With PBEsol, harmonic, we obtain for BaPtP in P-6m2 an edge ratio ν_high/ν_low of the lowest-frequency vibrational band gap calculated with PBEsol (1 if no gap opens) of 1.83, a zero-point vibrational energy calculated with PBEsol of 25.0 meV atom⁻¹ and a phonon entropy at 298 K calculated with the PBEsol functional of 124.5 J/(mol K).

With PBEsol, harmonic, we obtain for Au2Be in I4/mmm (element: Au) an edge ratio ν_high/ν_low of the lowest-frequency vibrational band gap calculated with PBEsol (1 if no gap opens) of 2.26, a zero-point vibrational energy calculated with PBEsol of 31.5 meV atom⁻¹, a phonon entropy at 298 K calculated with the PBEsol functional of 113.7 J/(mol K), a mean vibration frequency ⟨ω⟩ of gold atoms with the PBEsol functional of 87 1/cm, an average force constant of the Au atoms from DFT-PBEsol of 105 N/m and a one-dimensional root mean square displacement of gold atoms at 0 K (PBEsol) of 0.0341 angstrom.

With PBEsol, harmonic, we obtain for In1 Nd1 S2 in Fd-3m an edge ratio ν_high/ν_low of the lowest-frequency vibrational band gap calculated with PBEsol (1 if no gap opens) of 1, a zero-point vibrational energy calculated with PBEsol of 24.6 meV atom⁻¹ and a phonon entropy at 298 K calculated with the PBEsol functional of 163.6 J/(mol K).

With PBEsol, harmonic, we obtain for TiSiSe in P4/nmm an edge ratio ν_high/ν_low of the lowest-frequency vibrational band gap calculated with PBEsol (1 if no gap opens) of 1, a zero-point vibrational energy calculated with PBEsol of 45.3 meV atom⁻¹ and a phonon entropy at 298 K calculated with the PBEsol functional of 72.9 J/(mol K).

Calculations on CsLiAu2S2 in Cmme with PBEsol, harmonic yield an edge ratio ν_high/ν_low of the lowest-frequency vibrational band gap calculated with PBEsol (1 if no gap opens) of 1, a zero-point vibrational energy calculated with PBEsol of 29.1 meV atom⁻¹, a phonon entropy at 298 K calculated with the PBEsol functional of 250.8 J/(mol K) and a constant-volume heat capacity at 298 K (PBEsol, harmonic approximation) of 139.8 J/(mol K).

With PBEsol, harmonic, we obtain for Al1 Ga1 Sc2 in Cmcm an edge ratio ν_high/ν_low of the lowest-frequency vibrational band gap calculated with PBEsol (1 if no gap opens) of 1, a zero-point vibrational energy calculated with PBEsol of 34.3 meV atom⁻¹ and a phonon entropy at 298 K calculated with the PBEsol functional of 122.4 J/(mol K).

With PBEsol, harmonic, we obtain for Ba2 C6 Fe1 N6 in P-3 an edge ratio ν_high/ν_low of the lowest-frequency vibrational band gap calculated with PBEsol (1 if no gap opens) of 1.55, a zero-point vibrational energy calculated with PBEsol of 99.6 meV atom⁻¹ and a phonon entropy at 298 K calculated with the PBEsol functional of 321 J/(mol K).

With PBEsol, harmonic, we obtain for B2 Os2 Pr1 in Fddd an edge ratio ν_high/ν_low of the lowest-frequency vibrational band gap calculated with PBEsol (1 if no gap opens) of 1.59, a zero-point vibrational energy calculated with PBEsol of 55.8 meV atom⁻¹, a phonon entropy at 298 K calculated with the PBEsol functional of 134.0 J/(mol K) and a constant-volume heat capacity at 298 K (PBEsol, harmonic approximation) of 100.5 J/(mol K).

With PBEsol, harmonic, we obtain for B1 Be1 Zr1 in P63/mmc an edge ratio ν_high/ν_low of the lowest-frequency vibrational band gap calculated with PBEsol (1 if no gap opens) of 1.34, a zero-point vibrational energy calculated with PBEsol of 77.3 meV atom⁻¹ and a phonon entropy at 298 K calculated with the PBEsol functional of 45.6 J/(mol K).

Calculations on CsCl-type ScIr with PBEsol, harmonic yield an edge ratio ν_high/ν_low of the lowest-frequency vibrational band gap calculated with PBEsol (1 if no gap opens) of 1.35, a zero-point vibrational energy calculated with PBEsol of 33.7 meV atom⁻¹ and a phonon entropy at 298 K calculated with the PBEsol functional of 63.6 J/(mol K).

With PBEsol, harmonic, we obtain for hexagonal Pd2Ge in P-62m an edge ratio ν_high/ν_low of the lowest-frequency vibrational band gap calculated with PBEsol (1 if no gap opens) of 1.1, a zero-point vibrational energy calculated with PBEsol of 27.0 meV atom⁻¹ and a phonon entropy at 298 K calculated with the PBEsol functional of 111.9 J/(mol K).

Calculations on Cs2 O2 Zn1 in Ibam with PBEsol, harmonic yield an edge ratio ν_high/ν_low of the lowest-frequency vibrational band gap calculated with PBEsol (1 if no gap opens) of 1.22, a zero-point vibrational energy calculated with PBEsol of 33.3 meV atom⁻¹ and a phonon entropy at 298 K calculated with the PBEsol functional of 195.5 J/(mol K).

Calculations on Cd1 K4 P2 in R-3m (element: K) with PBEsol, harmonic yield an edge ratio ν_high/ν_low of the lowest-frequency vibrational band gap calculated with PBEsol (1 if no gap opens) of 1.65, a zero-point vibrational energy calculated with PBEsol of 22.8 meV atom⁻¹, a phonon entropy at 298 K calculated with the PBEsol functional of 298.2 J/(mol K), a constant-volume heat capacity at 298 K (PBEsol, harmonic approximation) of 168.0 J/(mol K), a mean vibration frequency ⟨ω⟩ of potassium atoms with the PBEsol functional of 98 1/cm and a one-dimensional root mean square displacement of potassium atoms at 298 K (PBEsol) of 0.180 angstrom.

Calculations on Na1 P1 Sn1 in R3m (element: Na) with PBEsol, harmonic yield an edge ratio ν_high/ν_low of the lowest-frequency vibrational band gap calculated with PBEsol (1 if no gap opens) of 1.3, a zero-point vibrational energy calculated with PBEsol of 29.9 meV atom⁻¹, a phonon entropy at 298 K calculated with the PBEsol functional of 109.5 J/(mol K), a constant-volume heat capacity at 298 K (PBEsol, harmonic approximation) of 70.2 J/(mol K), a mean vibration frequency ⟨ω⟩ of sodium atoms with the PBEsol functional of 126 1/cm and a one-dimensional root mean square displacement of sodium atoms at 298 K (PBEsol) of 0.167 angstrom.

With PBEsol, harmonic, we obtain for Er1 Li1 S2 in P63mc an edge ratio ν_high/ν_low of the lowest-frequency vibrational band gap calculated with PBEsol (1 if no gap opens) of 1.04, a zero-point vibrational energy calculated with PBEsol of 36.7 meV atom⁻¹ and a phonon entropy at 298 K calculated with the PBEsol functional of 119.2 J/(mol K).

With PBEsol, harmonic, we obtain for Ge1 Ru1 Ta1 in Pnma (element: Ge) an edge ratio ν_high/ν_low of the lowest-frequency vibrational band gap calculated with PBEsol (1 if no gap opens) of 1, a zero-point vibrational energy calculated with PBEsol of 31.7 meV atom⁻¹, a phonon entropy at 298 K calculated with the PBEsol functional of 102.6 J/(mol K), a mean vibration frequency ⟨ω⟩ of germanium atoms with the PBEsol functional of 225 1/cm, an average force constant of the Ge atoms from DFT-PBEsol of 242 N/m and a one-dimensional root mean square displacement of germanium atoms at 0 K (PBEsol) of 0.0367 angstrom.

Calculations on In1 P2 Rb1 S6 in P312 (element: Rb) with PBEsol, harmonic yield an edge ratio ν_high/ν_low of the lowest-frequency vibrational band gap calculated with PBEsol (1 if no gap opens) of 1.06, a zero-point vibrational energy calculated with PBEsol of 43.1 meV atom⁻¹, a phonon entropy at 298 K calculated with the PBEsol functional of 329 J/(mol K), a constant-volume heat capacity at 298 K (PBEsol, harmonic approximation) of 217 J/(mol K) and a mean vibration frequency ⟨ω⟩ of rubidium atoms with the PBEsol functional of 58 1/cm.

Calculations on Bi1 Ca1 Cl1 O2 in I4mm with PBEsol, harmonic yield an edge ratio ν_high/ν_low of the lowest-frequency vibrational band gap calculated with PBEsol (1 if no gap opens) of 1.04, a zero-point vibrational energy calculated with PBEsol of 45.4 meV atom⁻¹ and a phonon entropy at 298 K calculated with the PBEsol functional of 145.5 J/(mol K).

With PBEsol, harmonic, we obtain for Mn1 Ni2 O4 in Cmmm an edge ratio ν_high/ν_low of the lowest-frequency vibrational band gap calculated with PBEsol (1 if no gap opens) of 1, a zero-point vibrational energy calculated with PBEsol of 64.9 meV atom⁻¹ and a phonon entropy at 298 K calculated with the PBEsol functional of 126.7 J/(mol K).

Calculations on F3 Ga1 Li1 in P-1 with PBEsol, harmonic yield an edge ratio ν_high/ν_low of the lowest-frequency vibrational band gap calculated with PBEsol (1 if no gap opens) of 1.02, a zero-point vibrational energy calculated with PBEsol of 51.5 meV atom⁻¹ and a phonon entropy at 298 K calculated with the PBEsol functional of 127.5 J/(mol K).

Calculations on Au1 Sc2 Si2 in I4/mmm (element: Au) with PBEsol, harmonic yield an edge ratio ν_high/ν_low of the lowest-frequency vibrational band gap calculated with PBEsol (1 if no gap opens) of 1, a zero-point vibrational energy calculated with PBEsol of 35.3 meV atom⁻¹, a phonon entropy at 298 K calculated with the PBEsol functional of 164.0 J/(mol K), a mean vibration frequency ⟨ω⟩ of gold atoms with the PBEsol functional of 58 1/cm, an average force constant of the Au atoms from DFT-PBEsol of 43 N/m and a one-dimensional root mean square displacement of gold atoms at 0 K (PBEsol) of 0.0398 angstrom.

With PBEsol, harmonic, we obtain for Bi1 Cs1 F6 K2 in Pmmm an edge ratio ν_high/ν_low of the lowest-frequency vibrational band gap calculated with PBEsol (1 if no gap opens) of 1.07, a zero-point vibrational energy calculated with PBEsol of 31.4 meV atom⁻¹ and a phonon entropy at 298 K calculated with the PBEsol functional of 349 J/(mol K).

With PBEsol, harmonic, we obtain for YAu2Si2 in I4/mmm (element: Au) an edge ratio ν_high/ν_low of the lowest-frequency vibrational band gap calculated with PBEsol (1 if no gap opens) of 1.66, a zero-point vibrational energy calculated with PBEsol of 32.0 meV atom⁻¹, a phonon entropy at 298 K calculated with the PBEsol functional of 184.0 J/(mol K), a mean vibration frequency ⟨ω⟩ of gold atoms with the PBEsol functional of 79 1/cm, an average force constant of the Au atoms from DFT-PBEsol of 99 N/m and a one-dimensional root mean square displacement of gold atoms at 0 K (PBEsol) of 0.0362 angstrom.

Calculations on O6 Rb2 Sr1 Te2 in R-3 with PBEsol, harmonic yield an edge ratio ν_high/ν_low of the lowest-frequency vibrational band gap calculated with PBEsol (1 if no gap opens) of 1.1, a zero-point vibrational energy calculated with PBEsol of 46.6 meV atom⁻¹ and a phonon entropy at 298 K calculated with the PBEsol functional of 364 J/(mol K).

With PBEsol, harmonic, we obtain for Pt1 Rh1 Sn1 in Pnma (element: Sn) an edge ratio ν_high/ν_low of the lowest-frequency vibrational band gap calculated with PBEsol (1 if no gap opens) of 1, a zero-point vibrational energy calculated with PBEsol of 23.6 meV atom⁻¹, a phonon entropy at 298 K calculated with the PBEsol functional of 120.3 J/(mol K), a mean vibration frequency ⟨ω⟩ of tin atoms with the PBEsol functional of 149 1/cm, an average force constant of the Sn atoms from DFT-PBEsol of 177 N/m and a one-dimensional root mean square displacement of tin atoms at 0 K (PBEsol) of 0.0347 angstrom.

Calculations on Ge2 Os2 Sr1 in I4/mmm (element: Ge) with PBEsol, harmonic yield an edge ratio ν_high/ν_low of the lowest-frequency vibrational band gap calculated with PBEsol (1 if no gap opens) of 1.33, a zero-point vibrational energy calculated with PBEsol of 29.6 meV atom⁻¹, a phonon entropy at 298 K calculated with the PBEsol functional of 176.0 J/(mol K), a constant-volume heat capacity at 298 K (PBEsol, harmonic approximation) of 117.5 J/(mol K), a mean vibration frequency ⟨ω⟩ of germanium atoms with the PBEsol functional of 211 1/cm and a one-dimensional root mean square displacement of germanium atoms at 298 K (PBEsol) of 0.075 angstrom.

Calculations on ThV2O7 in P63/mmc with PBEsol, harmonic yield an edge ratio ν_high/ν_low of the lowest-frequency vibrational band gap calculated with PBEsol (1 if no gap opens) of 1.06, a zero-point vibrational energy calculated with PBEsol of 67.0 meV atom⁻¹, a phonon entropy at 298 K calculated with the PBEsol functional of 248 J/(mol K) and a constant-volume heat capacity at 298 K (PBEsol, harmonic approximation) of 189 J/(mol K).

Calculations on Er1 In1 Ir2 in Fm-3m with PBEsol, harmonic yield an edge ratio ν_high/ν_low of the lowest-frequency vibrational band gap calculated with PBEsol (1 if no gap opens) of 1, a zero-point vibrational energy calculated with PBEsol of 23.2 meV atom⁻¹ and a phonon entropy at 298 K calculated with the PBEsol functional of 157.6 J/(mol K).

Calculations on Ba1 F1 N1 Sr1 in R3m with PBEsol, harmonic yield an edge ratio ν_high/ν_low of the lowest-frequency vibrational band gap calculated with PBEsol (1 if no gap opens) of 1, a zero-point vibrational energy calculated with PBEsol of 31.4 meV atom⁻¹, a phonon entropy at 298 K calculated with the PBEsol functional of 140.0 J/(mol K) and a constant-volume heat capacity at 298 K (PBEsol, harmonic approximation) of 93.2 J/(mol K).

With PBEsol, harmonic, we obtain for BiTh2N2 in I4/mmm (element: Bi) an edge ratio ν_high/ν_low of the lowest-frequency vibrational band gap calculated with PBEsol (1 if no gap opens) of 1.78, a zero-point vibrational energy calculated with PBEsol of 45.8 meV atom⁻¹, a phonon entropy at 298 K calculated with the PBEsol functional of 165.5 J/(mol K), a mean vibration frequency ⟨ω⟩ of bismuth atoms with the PBEsol functional of 52 1/cm, an average force constant of the Bi atoms from DFT-PBEsol of 39 N/m and a one-dimensional root mean square displacement of bismuth atoms at 0 K (PBEsol) of 0.0431 angstrom.

With PBEsol, harmonic, we obtain for H1 Pd1 in P3m1 an edge ratio ν_high/ν_low of the lowest-frequency vibrational band gap calculated with PBEsol (1 if no gap opens) of 1.98, a zero-point vibrational energy calculated with PBEsol of 82.7 meV atom⁻¹, a phonon entropy at 298 K calculated with the PBEsol functional of 45.0 J/(mol K) and a constant-volume heat capacity at 298 K (PBEsol, harmonic approximation) of 33.8 J/(mol K).

With PBEsol, harmonic, we obtain for BaLa2PtO5 in P4/mbm (element: Ba) an edge ratio ν_high/ν_low of the lowest-frequency vibrational band gap calculated with PBEsol (1 if no gap opens) of 1.34, a zero-point vibrational energy calculated with PBEsol of 47.6 meV atom⁻¹, a phonon entropy at 298 K calculated with the PBEsol functional of 253.8 J/(mol K), a mean vibration frequency ⟨ω⟩ of barium atoms with the PBEsol functional of 79 1/cm, an average force constant of the Ba atoms from DFT-PBEsol of 61 N/m and a one-dimensional root mean square displacement of barium atoms at 0 K (PBEsol) of 0.0415 angstrom.